Task: estimate the r2SCAN+U result for Ba$_{2}$NiIrO$_{6}$ in No. 225.
Answer: bulk modulus K 143 GPa

Q: What does r2SCAN give for MgMnB$_{4}$ in No. 65?
A: The bulk modulus K is 194 GPa.

Q: What does r2SCAN give for Y3Sc2Sb3 in P63/mcm?
A: The bulk modulus K is 72 GPa.

Task: estimate the r2SCAN+rVV10 result for (N$_{2}$O)(SO$_{2}$F$_{2}$)$_{2}$ in No. 1.
Answer: bulk modulus K 10 GPa

Task: estimate the r2SCAN+D4 result for AsSe$_{2}$ in No. 5.
Answer: bulk modulus K 17 GPa

Task: estimate the PBEsol result for Sc$_{2}$ZnN in No. 63.
Answer: bulk modulus K 114 GPa

Q: What does PET-OMat-S (machine-learned potential) give for Ga$_{2}$TaSbO$_{8}$ in No. 65 (at 6 gigapascals)?
A: The bulk modulus K is 213 GPa.

Task: estimate the r2SCAN result for Ba$_{8}$InSn$_{2}$ in No. 12.
Answer: bulk modulus K 16 GPa

Q: What does r2SCAN give for Cd$_{4}$Be$_{3}$Si$_{3}$O$_{12}$Se in No. 218?
A: The bulk modulus K is 122 GPa.

Task: estimate the r2SCAN result for Ti$_{4}$Be$_{2}$O in No. 227.
Answer: bulk modulus K 153 GPa

Task: estimate the r2SCAN result for Sr2PtP2 in C2/m.
Answer: bulk modulus K 69 GPa

When LiCl (rocksalt, Fm-3m) is measured, the bulk modulus is 29.8 GPa (298 K, isothermal, from compiled compressibilities).
Task: estimate the r2SCAN+rVV10 result for LiCl in P63mc.
Answer: bulk modulus K 28 GPa

Q: What does r2SCAN give for SrMnSn in P4/nmm?
A: The bulk modulus K is 42 GPa.

Q: What does PET-OMAD-S (machine-learned potential) give for YVB4 in P6/mmm?
A: The bulk modulus K is 204 GPa.

Task: estimate the r2SCAN result for Zr2Rh in I4/mmm.
Answer: bulk modulus K 141 GPa

Q: What does r2SCAN give for TiTaB$_{3}$ in No. 63?
A: The bulk modulus K is 279 GPa.